[r2SCAN+rVV10] Na2PdAs (space group Cmcm): unit-cell volume = 333.9 Å³, number of atoms in the cell = 16
[PBEsol] RuPt (space group P4/mmm): unit-cell volume (Z = 1) = 28.24 Å³, volume per atom = 14.12 Å³
[r2SCAN] Al4SbAs3 (space group P2_1): volume of the conventional unit cell = 360.7 Å³, number of atoms in the cell = 16
[SevenNet-l3i5 (machine-learned potential)] Sr2ZrTiO6 (space group I4/m): unit cell volume = 266.1 Å³, number of formula units Z = 2